DFT results

Ga2Mg4Ca (P4_2/mnm) / PBEsol with the coupling to phonons / Sommerfeld coefficient 15.56 mJ/(mol K²)